{"compound": "TiO2-II", "space_group": "Pbcn", "method": "GFN1-xTB (tight binding)", "cell volume [Å³]": 109.9, "number of atoms in the cell": 12}